* Fe3Co4Sb (space group P4/mmm): DFT (r2SCAN) ρ_calc 8.71 g/cm³, cohesive energy 4.51 eV per atom, DOS at EF 0.36 per eV per atom
* amorphous Si0.39La0.31Zr0.3Ox: r2SCAN+rVV10 (remark: a learned potential made the glass) density d 4.63 g/cm³